DFT results

1. trigonal Ca₃As₂ [P3̄m1, no. 164]: r²SCAN+rVV10 and r²SCAN Froehlich coupling parameter of the electron polaron 1.38, electron polaron stabilization energy 39 meV, electron polaron mass 0.92 m₀, Fröhlich α (holes) 1.34, hole polaron stabilization energy 39 meV, hole-polaron mass m_pol 0.73 m₀
2. rhombohedral TbNaSe₂ [R3̄m, no. 166]: r²SCAN+rVV10 and r²SCAN Froehlich coupling parameter of the electron polaron 1.73, electron polaron stabilization energy 47 meV, electron polaron mass 0.69 m₀, Fröhlich α (holes) 1.94, hole polaron stabilization energy 53 meV, hole-polaron mass m_pol 1.1 m₀
3. tetragonal La₂BaSe₄ [I4̄2d, no. 122]: r²SCAN+rVV10 and r²SCAN Froehlich coupling parameter of the electron polaron 1.56, electron polaron stabilization energy 37 meV, electron polaron mass 0.80 m₀, average energy of the polar longitudinal-optic modes 23 meV
4. cubic PbCs₂Cl₆ [Fm3̄m, no. 225]: r²SCAN+rVV10 and r²SCAN Froehlich coupling parameter of the electron polaron 2.55, electron polaron stabilization energy 49 meV, electron polaron mass 0.77 m₀, Fröhlich α (holes) 5.67, average energy of the polar longitudinal-optic modes 19 meV
5. monazite-type BiPO₄: DFT (r2SCAN) Froehlich coupling parameter of the electron polaron 3.45, electron polaron stabilization energy 175 meV, electron polaron mass 1.7 m₀, Fröhlich α (holes) 5.98, average energy of the polar longitudinal-optic modes 48 meV
6. Li3Sr2TaN4 [Pnnm]: DFT (r2SCAN) Froehlich coupling parameter of the electron polaron 2.23, electron polaron stabilization energy 107 meV, electron polaron mass 1.2 m₀, average energy of the polar longitudinal-optic modes 46 meV
7. NaSr4B3N6 [Im-3m]: DFT (r2SCAN) Froehlich coupling parameter of the electron polaron 1.91, electron polaron stabilization energy 95 meV, electron polaron mass 0.56 m₀, Fröhlich α (holes) 2.82, hole polaron stabilization energy 142 meV, hole-polaron mass m_pol 1.6 m₀
8. 2H-WSe₂: r²SCAN+rVV10 and r²SCAN Froehlich coupling parameter of the electron polaron 0.013, electron polaron stabilization energy 0.42 meV, electron polaron mass 0.50 m₀, Fröhlich α (holes) 0.017, hole polaron stabilization energy 0.55 meV, hole-polaron mass m_pol 0.83 m₀
9. ZnTiN2 [Pna21]: DFT (r2SCAN) Froehlich coupling parameter of the electron polaron 0.921, electron polaron stabilization energy 81 meV, electron polaron mass 1.3 m₀, Fröhlich α (holes) 1.60, hole polaron stabilization energy 142 meV, hole-polaron mass m_pol 3.8 m₀
10. pyrochlore Zr₂Y₂O₇: DFT (r2SCAN) Froehlich coupling parameter of the electron polaron 2.58, electron polaron stabilization energy 187 meV, electron polaron mass 1.3 m₀, average energy of the polar longitudinal-optic modes 70 meV
11. rhombohedral HoKS₂ [R3̄m, no. 166]: r²SCAN+rVV10 and r²SCAN Froehlich coupling parameter of the electron polaron 1.91, electron polaron stabilization energy 71 meV, electron polaron mass 0.80 m₀, Fröhlich α (holes) 2.22, hole polaron stabilization energy 83 meV, hole-polaron mass m_pol 1.3 m₀
12. baddeleyite (ZrO₂): DFT (r2SCAN) Froehlich coupling parameter of the electron polaron 3.00, electron polaron stabilization energy 261 meV, electron polaron mass 4.9 m₀
13. monoclinic PdGeS₃ [C2/m, no. 12]: r²SCAN+rVV10 and r²SCAN Froehlich coupling parameter of the electron polaron 0.231, electron polaron stabilization energy 9.3 meV, electron polaron mass 0.51 m₀, Fröhlich α (holes) 0.313, hole polaron stabilization energy 13 meV, hole-polaron mass m_pol 1.0 m₀
14. Nd2MoO6 [I41/acd]: DFT (r2SCAN) Froehlich coupling parameter of the electron polaron 6.42, Fröhlich α (holes) 5.15, hole polaron stabilization energy 301 meV, average energy of the polar longitudinal-optic modes 54 meV
15. Mg4Te3Se [R3m]: r²SCAN+rVV10 and r²SCAN Froehlich coupling parameter of the electron polaron 0.627, electron polaron stabilization energy 23 meV, electron polaron mass 0.26 m₀, average energy of the polar longitudinal-optic modes 37 meV
16. orthorhombic SnAlCuS₄ [Imma, no. 74]: DFT (r2SCAN) Froehlich coupling parameter of the electron polaron 0.717, electron polaron stabilization energy 29 meV, electron polaron mass 0.85 m₀, average energy of the polar longitudinal-optic modes 40 meV
17. monoclinic CsTaP₂O₈ [C2/m, no. 12]: DFT (r2SCAN) Froehlich coupling parameter of the electron polaron 5.40, electron polaron stabilization energy 333 meV, Fröhlich α (holes) 11.5, average energy of the polar longitudinal-optic modes 60 meV
18. orthorhombic TiLa₂O₅ [Pnma, no. 62]: DFT (r2SCAN) Froehlich coupling parameter of the electron polaron 5.68, Fröhlich α (holes) 5.96, average energy of the polar longitudinal-optic modes 59 meV
19. Ca(HSeO3)2·H2O [P-1]: DFT (r2SCAN) Froehlich coupling parameter of the electron polaron 4.22, electron polaron stabilization energy 273 meV, Fröhlich α (holes) 8.84, average energy of the polar longitudinal-optic modes 61 meV
20. monoclinic SiP₂O₇: DFT (r2SCAN) Froehlich coupling parameter of the electron polaron 1.82, electron polaron stabilization energy 202 meV, electron polaron mass 0.74 m₀, Fröhlich α (holes) 6.48, average energy of the polar longitudinal-optic modes 108 meV
21. orthorhombic Mg₂SrO₃ [Immm, no. 71]: DFT (r2SCAN) Froehlich coupling parameter of the electron polaron 2.39, electron polaron stabilization energy 146 meV, electron polaron mass 0.69 m₀, Fröhlich α (holes) 3.96, hole polaron stabilization energy 244 meV, average energy of the polar longitudinal-optic modes 59 meV
22. ramanite-(Rb) (RbB₅O₆(OH)₄·2H₂O): r²SCAN+rVV10 and r²SCAN Froehlich coupling parameter of the electron polaron 3.46, electron polaron stabilization energy 189 meV, electron polaron mass 1.3 m₀, Fröhlich α (holes) 14.4, average energy of the polar longitudinal-optic modes 52 meV
23. cadmium thiogallate (Ga₂CdS₄): DFT (r2SCAN) Froehlich coupling parameter of the electron polaron 0.705, electron polaron stabilization energy 25 meV, electron polaron mass 0.27 m₀, Fröhlich α (holes) 1.83, hole polaron stabilization energy 67 meV
24. half-Heusler SnPtTi [F4̄3m, no. 216]: DFT (r2SCAN) Froehlich coupling parameter of the electron polaron 0.245, electron polaron stabilization energy 7.0 meV, electron polaron mass 0.74 m₀, Fröhlich α (holes) 0.337, hole polaron stabilization energy 9.7 meV, hole-polaron mass m_pol 1.4 m₀